First-principles data

When Au<sub>2</sub>AgIn (I-4m2, #119) is calculated with r2SCAN, the states at the Fermi level is 0.28 per eV per atom.